compound & symmetry & system & functional & result & measured \\
\hline
VTcOsP & I-4, no. 82 & - & r²SCAN & incompressibility 286 GPa & - \\
CuAu-ordered Ga2PAs & P-4m2 & - & PBE+D3 & calculated smallest direct gap 0.899 eV & GaP0.5As0.5 (alloy, F-43m): smallest direct gap 2.04 eV (polycrystal, 1e+17 carriers per cm³, 300 K, electroreflectance) \\
Mg2PtCu & Fm-3m, no. 225 & - & PBEsol & calculated Eg 0.00 eV & - \\
Cs2MgF4 & I4/mmm, no. 139 & - & r²SCAN & volume per atom 18.4 Å³ per atom & - \\
Y2ScInN4 & R-3m & - & PBEsol & hole eff. mass (directional harmonic avg.) 0.538 mₑ; isotropic shear modulus μ (Hill approximation) 108.6 GPa; E_VRH 271.5 GPa; elastic stiffness constant C11 347.5 GPa; elastic stiffness constant C12 106.4 GPa & - \\
VAlB4 & Immm & - & a learned potential, quasi-harmonic to first order, on a structure that the potential relaxed and DFT didn't & direction-averaged linear CTE at room temperature (MLIP) 7.6 10⁻⁶/K; linear thermal expansivity α averaged over 300–1000 K with a machine-learned force field 9.9 10⁻⁶/K; MLIP-predicted mode-averaged Gruneisen parameter at room temperature 1.61; MLIP-predicted isochoric thermal pressure coefficient at room temperature 4.94 MPa/K; MLIP-predicted coefficient of thermal expansion αa at room temperature 5.5 10⁻⁶/K; b-axis CTE at room temperature (ML potential) 4.7 10⁻⁶/K & - \\
Ti5Si3 & P63/mcm & - & r²SCAN & D_calc 4.38 g/cc; formation energy ΔEcp relative to the most competing phases -37 meV atom⁻¹; cohesive energy of the solid 5.48 eV/atom; N(EF) 0.49 per eV per atom & density 4.32 g/cm³ (hexagonal, X-ray density) \\
Na2MgC4 & C2/m, no. 12 & - & r²SCAN & total magnetic moment per atom 0.00 μB/atom & - \\
LaTiBO5 & P21/c, no. 14 & spin polarization neglected & r²SCAN & calculated Eg 3.75 eV & - \\
EuCu & Pm-3m & - & PBE & total magnetic moment per atom 3.55 μB/atom & - \\
TlSbO3 & P-31c, no. 163 & - & r²SCAN & electronic dielectric constant 4.24 & - \\
wurtzite ZnS & P63mc & +3% biaxial strain in the (0001) plane & PBEsol & out-of-plane strain normal to (0001) -1.810 % & - \\